Computed values

crystal; symmetry; system; method; 3rd-order/2nd-order force ratio in percent for thermal displacements with classical statistics; four-phonon share of heat-carrying phonon scattering in per cent; off-diagonal contribution to lattice thermal conductivity in percent
TeSe2; C2; at 300 K; r2SCAN+rVV10; 20; 9; 2
Mg4Bi2O9; P-3c1; at 300 K; r²SCAN; 16; 3; 5
ordered Sn0.25Ge0.75S; Pm; at 300 K; r2SCAN+rVV10; 19; 8; 3
Chinese purple (BaCuSi2O6); I4_1/acd; at 300 K; r²SCAN; 14; 20; 39
LuRbS2; R-3m; at 600 K; r2SCAN+rVV10; 28; 20; 4
RbLi6(BO3)2F; Pnma; at 300 K; r²SCAN; 17; 16; 42
RhSb2; P21/c; at 300 K; r²SCAN; 15; 5; 1
Ti2BaF10; C2/c; at 300 K; r²SCAN; 16; 19; 40
Ir3Ge7; Im-3m; at 300 K; r²SCAN; 16; 3; 5
BeCu2SiTe4; I-42m; at 600 K; r2SCAN+rVV10; 27; 25; 2
Li4Sr3Si2N6; C2/m; at 300 K; r²SCAN; 16; 10; 13
RhPTe; Pbca; at 600 K; r²SCAN; 17; 6; 2
SrZnO2; Pnma; at 300 K; r²SCAN; 21; 6; 6
GaTb3O6; Cmc2_1; at 600 K; r²SCAN; 23; 10; 18
BaH2SiP4O14; P-1; at 300 K; r²SCAN; 13; 20; 14
Zn2Sr2Sb2O; P6_3/mmc; at 300 K; r²SCAN; 22; 10; 6